Computed values

DFT (r2SCAN) predicts that Sc8CSe3S3 (R-3m) has a principal EFG component Vzz at the C site of -0.01 ×10²¹ V/m², a principal EFG component Vzz at the Se site of 2.76 ×10²¹ V/m², an EFG asymmetry (Se) of 0.27, a principal EFG component Vzz at the S site of 0.78 ×10²¹ V/m², an EFG asymmetry (S) of 0.61 and an absolute value of eQV_zz/h at the sulfur nucleus of 1.30 MHz.
DFT (r2SCAN) predicts that Pd8B2As (C2/m) has a principal EFG component Vzz at the B site of -0.69 ×10²¹ V/m², an EFG asymmetry (B) of 0.95, an absolute value of eQV_zz/h at the boron nucleus of 0.678 MHz, a highest nuclear quadrupole resonance frequency of boron of 0.387 MHz, a principal EFG component Vzz at the As site of 3.21 ×10²¹ V/m² and an EFG asymmetry (As) of 0.45.
DFT (r2SCAN) gives Pd4AgAu4 (I4/mmm) a principal EFG component Vzz at the Ag site of 0.69 ×10²¹ V/m² and an EFG asymmetry (Ag) of 0.00.
r2SCAN+rVV10 gives C25H24AgN8O3P (P1) a principal EFG component Vzz at the Ag site of 16.3 ×10²¹ V/m², an EFG asymmetry (Ag) of 0.70, a principal EFG component Vzz at the P site of -8.92 ×10²¹ V/m² and an EFG asymmetry (P) of 0.02.
DFT (r2SCAN) predicts that GaZr4N2S (P-6m2) has a principal EFG component Vzz at the Ga site of -16.0 ×10²¹ V/m², an EFG asymmetry (Ga) of 0.00, an absolute value of eQV_zz/h at the gallium nucleus of 66.1 MHz, a highest nuclear quadrupole resonance frequency of gallium of 33.1 MHz, a principal EFG component Vzz at the N site of 0.07 ×10²¹ V/m² and an EFG asymmetry (N) of 0.00.
r2SCAN+rVV10 predicts that Rb2Pb2Se2S (C2/m) has a principal EFG component Vzz at the Rb site of 5.83 ×10²¹ V/m², an EFG asymmetry (Rb) of 0.56, an absolute value of eQV_zz/h at the rubidium nucleus of 18.8 MHz, a highest nuclear quadrupole resonance frequency of rubidium of 9.88 MHz, a principal EFG component Vzz at the Pb site of 24.1 ×10²¹ V/m² and an EFG asymmetry (Pb) of 0.59.
r2SCAN+rVV10 gives C2H5Li2NO6S (Pna21) a principal EFG component Vzz at the N site of 1.96 ×10²¹ V/m², an EFG asymmetry (N) of 0.34, an absolute value of eQV_zz/h at the nitrogen nucleus of 0.969 MHz, a highest nuclear quadrupole resonance frequency of nitrogen of 0.808 MHz, a principal EFG component Vzz at the S site of -1.12 ×10²¹ V/m² and an EFG asymmetry (S) of 0.39.
DFT (r2SCAN) predicts that GdFeC2 (Amm2) has a principal EFG component Vzz at the Gd site of -4.80 ×10²¹ V/m², an EFG asymmetry (Gd) of 0.83, an absolute value of eQV_zz/h at the gadolinium nucleus of 147 MHz, a highest nuclear quadrupole resonance frequency of gadolinium of 81.7 MHz, a principal EFG component Vzz at the Fe site of -4.43 ×10²¹ V/m² and an EFG asymmetry (Fe) of 0.21.
DFT (r2SCAN) predicts that ZrTiSbP (P-3m1) has a principal EFG component Vzz at the Zr site of -1.29 ×10²¹ V/m², an EFG asymmetry (Zr) of 0.00, an absolute value of eQV_zz/h at the zirconium nucleus of 5.48 MHz, a highest nuclear quadrupole resonance frequency of zirconium of 1.64 MHz, a principal EFG component Vzz at the Ti site of -1.01 ×10²¹ V/m² and an EFG asymmetry (Ti) of 0.00.
DFT (r2SCAN) predicts that VRhB3 (Cmcm) has a principal EFG component Vzz at the V site of 1.69 ×10²¹ V/m², an EFG asymmetry (V) of 0.18, an absolute value of eQV_zz/h at the vanadium nucleus of 2.13 MHz, a highest nuclear quadrupole resonance frequency of vanadium of 0.454 MHz, a principal EFG component Vzz at the Rh site of 2.12 ×10²¹ V/m² and an EFG asymmetry (Rh) of 0.99.
r2SCAN+rVV10 gives Ca6Bi3P (C2/m) a principal EFG component Vzz at the P site of 2.06 ×10²¹ V/m² and an EFG asymmetry (P) of 0.03.
DFT (r2SCAN) predicts that Ag3Zn12Al (P4/mmm) has a principal EFG component Vzz at the Al site of 0.06 ×10²¹ V/m², an EFG asymmetry (Al) of 0.00, an absolute value of eQV_zz/h at the aluminum nucleus of 0.218 MHz and a highest nuclear quadrupole resonance frequency of aluminum of 0.065 MHz.